Computed values

delta-gadolinium pyrosilicate (No. 62); an estimate of Ce³⁺'s light (r2SCAN+U ΔSCF and a learned potential's force constants, scaled to measurement); estimated Ce³⁺ 5d→4f emission energy 3.45 eV
Cu2MgRh (No. 123); r2SCAN; average volume of magnesium atoms by Bader partitioning 5.0 Å3; average volume of rhodium atoms by Bader partitioning 19.8 Å3; average volume of copper atoms by Bader partitioning 14.0 Å3
NbFeNi (Pma2); HSE06; net magnetic moment μ 1.39 Bohr magnetons per atom
C6H10BF4N3O2 (No. 4); r2SCAN+rVV10; boron electric field gradient (V_zz) 0.133 ×10²¹ V/m²; (V_xx − V_yy)/V_zz at the B site 0.99; absolute value of the nuclear quadrupole coupling constant of boron 0.130 MHz; highest NQR transition frequency for B 0.075 MHz